tetragonal Li₅YF₈ (#119) (lattice fixed to that of LaLi₅F₈) was studied in HSE06+BSE, where its ground-state direct-exciton binding energy equals 1.995 eV, its lowest bright exciton energy equals 7.524 eV and its refractive index n at 589 nm with electron-hole interaction equals 1.502.